Simulation summary

When La2Mg6Ge3 (P-62m) is calculated with r²SCAN, the maximum ρλ over the transport axes is 102 ×10⁻¹⁶ Ω m².
When La8Ge3Te4S (#166) is calculated with r2SCAN+rVV10, the magnitude of the S quadrupole coupling constant is 0.669 MHz and the highest NQR transition frequency for S is 0.335 MHz.
When Na2BiScS4 (P2/m) is calculated with r2SCAN shifted to the HSE06 gap + spin-orbit coupling, the refractive index (589 nm, nearly ⊥ ab plane) is 2.60, the refractive index n along [010] at λ = 589 nm is 2.97 and the real part of the refractive index at 589 nm with the electric field 4° off the a axis is 3.08.
When RhAl3S6 (#148) is calculated with PET-OMat-S (machine-learned potential), the min. optical phonon freq. at Γ (imag. as negative) is 142.1 cm^-1.
When HfGa3 in contact with 6H-SiC(0001) is calculated with r2SCAN with HSE06 band edges (remark: this method failed its lab check), the n-type barrier height is 0.99 eV and the p-type barrier height is 1.92 eV.
When Mg6Ni (#2) is calculated with r²SCAN, the shear elastic modulus is 29.6 GPa, the elastic modulus is 73.3 GPa, the Poisson's ratio ν is 0.24, the ρ_calc is 2.47 g/cm^3, the B is 46.4 GPa and the universal elastic anisotropy (AU) is 2.8.
When Tl8Cd3Zn9Te16 (P2) is calculated with r²SCAN, the shear elastic modulus is 16 GPa and the elastic modulus is 42 GPa.
When WRh2Pt6 (#136) is calculated with r²SCAN, the total magnetic moment per atom is 0.00 μ_B/atom.